{"compound": "Ti₃NbAu₂C₂", "space_group": "P3m1", "method": "DFT-r2SCAN", "density ρ [g/cc]": 9.62, "signed distance to the hull of all other phases (positive above) [meV atom⁻¹]": 39, "cohesive energy (E_coh) [eV per atom]": 5.99, "DOS(EF) [per eV per atom]": 0.71}
{"compound": "VSeI", "space_group": "I-4m2", "method": "r2SCAN+rVV10 shifted to the HSE06 gap", "refractive index in the long-wavelength limit": 2.88, "ε_inf": 8.28, "refractive index at 589 nm": 3.05, "birefringence in the long-wavelength limit": 0.029, "birefringence at 589 nm": 0.310, "energy at which direct absorption first reaches 1 per micrometre [eV]": 1.48}